Simulation summary

- CaIn2O4 (space group Pnma), electron carriers: r2SCAN with spin–orbit coupling Seebeck coefficient α for a doping density of 1e+18/cm³ at 300 K -331 μV/K, Seebeck coefficient α for a doping density of 1e+19/cm³ at 300 K -150 μV/K, Seebeck coefficient α for a doping density of 1e+20/cm³ at 300 K -41 μV/K
- SrMgB2O5 (space group P2_1/c), electron carriers: r2SCAN with spin–orbit coupling Seebeck coefficient α for a doping density of 1e+18/cm³ at 300 K -405 μV/K, Seebeck coefficient α for a doping density of 1e+19/cm³ at 300 K -214 μV/K
- Ca2InVO6 (space group P21/c), electrons: r2SCAN with spin–orbit coupling Seebeck coefficient α for a doping density of 1e+18/cm³ at 300 K -659 μV/K, Seebeck coefficient α for a doping density of 1e+19/cm³ at 300 K -462 μV/K, Seebeck coefficient α for a doping density of 1e+20/cm³ at 300 K -276 μV/K, Seebeck coefficient α for a doping density of 1e+21/cm³ at 300 K -137 μV/K
- Ag2TiTeO6 (space group R3), electrons: r2SCAN with spin–orbit coupling Seebeck coefficient α for a doping density of 1e+18/cm³ at 300 K -412 μV/K, Seebeck coefficient α for a doping density of 1e+19/cm³ at 300 K -222 μV/K, Seebeck coefficient α for a doping density of 1e+20/cm³ at 300 K -83 μV/K, Seebeck coefficient α for a doping density of 1e+21/cm³ at 300 K -23 μV/K
- Hf3PN6 (space group Cmc21), electrons: r2SCAN with spin–orbit coupling (remark: The undoped crystal's own electrons and holes change the coefficient by 10 μV/K or more up to 10²¹ per cm³ at 300 K, up to 10²¹ at 600 K and up to 10²¹ at 900 K, and the second set's often at heavier doping and lower temperature too. Those values, of which some even have their sign reversed, hang on the overlap, and on giving electrons and holes the same relaxation time. r2SCAN can close a real gap. HSE06 gives these bands no gap) Seebeck coefficient α for a doping density of 1e+18/cm³ at 300 K -1 μV/K, Seebeck coefficient α for a doping density of 1e+19/cm³ at 300 K -1 μV/K, Seebeck coefficient α for a doping density of 1e+20/cm³ at 300 K -1 μV/K, Seebeck coefficient α for a doping density of 1e+21/cm³ at 300 K 0 μV/K
- CuC3N3H4Br (space group P-1), electron carriers: HSE06 with spin–orbit coupling Seebeck coefficient α for a doping density of 1e+18/cm³ at 300 K -693 μV/K, Seebeck coefficient α for a doping density of 1e+19/cm³ at 300 K -495 μV/K, Seebeck coefficient α for a doping density of 1e+20/cm³ at 300 K -300 μV/K, Seebeck coefficient α for a doping density of 1e+21/cm³ at 300 K -123 μV/K
- CuBe2GaSe4 (space group I-42m), electrons: r2SCAN with spin–orbit coupling Seebeck coefficient α for a doping density of 1e+18/cm³ at 300 K -424 μV/K, Seebeck coefficient α for a doping density of 1e+19/cm³ at 300 K -240 μV/K, Seebeck coefficient α for a doping density of 1e+20/cm³ at 300 K -118 μV/K, Seebeck coefficient α for a doping density of 1e+21/cm³ at 300 K -40 μV/K
- SrAl2O(BO3)2 (space group R-3c), electron carriers: r2SCAN with spin–orbit coupling Seebeck coefficient α for a doping density of 1e+18/cm³ at 300 K -414 μV/K, Seebeck coefficient α for a doping density of 1e+19/cm³ at 300 K -222 μV/K, Seebeck coefficient α for a doping density of 1e+20/cm³ at 300 K -72 μV/K
- Bi2Ge3Te6 (space group R3m), electron carriers: r2SCAN with spin–orbit coupling (remark: The undoped crystal's own electrons and holes change the coefficient by 10 μV/K or more up to 10²⁰ per cm³ at 300 K, up to 10²⁰ at 600 K and up to 10²¹ at 900 K, and the second set's often at heavier doping and lower temperature too. Those values hang on the overlap, and on giving electrons and holes the same relaxation time. r2SCAN can close a real gap. HSE06 gives these bands no gap) Seebeck coefficient α for a doping density of 1e+18/cm³ at 300 K -9 μV/K, Seebeck coefficient α for a doping density of 1e+19/cm³ at 300 K -17 μV/K, Seebeck coefficient α for a doping density of 1e+20/cm³ at 300 K -74 μV/K, Seebeck coefficient α for a doping density of 1e+21/cm³ at 300 K -38 μV/K
- AgAuIn2O4 (space group P-6m2), electron carriers: HSE06 with spin–orbit coupling Seebeck coefficient α for a doping density of 1e+18/cm³ at 300 K -370 μV/K, Seebeck coefficient α for a doping density of 1e+19/cm³ at 300 K -183 μV/K, Seebeck coefficient α for a doping density of 1e+20/cm³ at 300 K -54 μV/K